Cu2In3Si6As9 (space group P1); hybrid DFT (HSE06); total magnetization per formula unit: 0.00 Bohr magnetons
AgCuI₂ (space group No. 111); r2SCAN+rVV10; total spin moment per formula unit: 0.00 μB
tetradymite-type Sb₂Te₂Se (space group No. 166); DFT-PBE; magnetic moment: 0.00 μB/formula unit
La₃Sb₅O₁₂ (space group No. 217); DFT (r2SCAN); magnetic moment: 0.00 μB/formula unit
Ba₂LaSbO₆ (space group No. 148); hybrid DFT (HSE06); magnetic moment per formula unit: 0.00 μB
Sc3GaO (space group Pm-3m); DFT (r2SCAN); net magnetic moment: 0.00 μB/formula unit
UNSe (space group No. 166); DFT (r2SCAN) (remark: the magnetic order is undecided); total spin moment: 0.00 μB per formula unit
BaCoF₆ (space group No. 166); r2SCAN+U; net magnetic moment: 0.00 μB per formula unit
Er₂MgCo₂ (space group No. 65); DFT (r2SCAN) (remark: 4f moments left out); total moment μ_tot: 0.00 μB per formula unit
NbCrSi (space group No. 189); DFT (r2SCAN); magnetic moment per formula unit: 2.2 μB
B1 CrN; DFT (r2SCAN); magnetic moment: 0.00 μB/formula unit
Y2Ir2Sn (space group P4/mbm); r2SCAN+rVV10; net moment per formula unit: 0.00 μB
SrCo₂Ti₂O₈ (space group No. 148); DFT (r2SCAN); magnetic moment per formula unit: 0.00 μB
PrMgIn₆ (space group No. 225); r2SCAN+rVV10 (remark: 4f moments left out); net magnetic moment: 0.00 μB per formula unit
AlTe (space group R-3m); r2SCAN+rVV10; net moment: 0.00 μB/formula unit
NaSrV₂O₆ (space group No. 123); PBE+U (remark: another spin order may be lower); net moment: 1.0 μB/formula unit
CdZn₃Se₄ (space group No. 121); r2SCAN+rVV10; magnetic moment: 0.00 μB per formula unit
MoCo2 (space group Fd-3m); DFT-PBEsol (remark: another spin order may be lower); magnetic moment per formula unit: 1.20 μB
Ti₅Te₄ (space group No. 87); DFT (r2SCAN); magnetic moment per formula unit: 0.00 μB
Hf7Si (space group C2/m); DFT (r2SCAN); net magnetic moment: 0.00 μB/formula unit
Cu₃Co₂IrO₆ (space group No. 12); DFT (r2SCAN); net magnetic moment: 0.00 μB per formula unit
NaMo₂F₆ (space group No. 67); r2SCAN+U; total magnetic moment: 0.31 μB per formula unit
Na3W10Si16 (space group I4/mmm); r2SCAN+rVV10 (remark: the magnetic order is undecided); total magnetization per formula unit: 1.21 Bohr magnetons
RbNa₂FeO₃ (space group No. 62); PBE+U; total magnetic moment: 0.00 μB/formula unit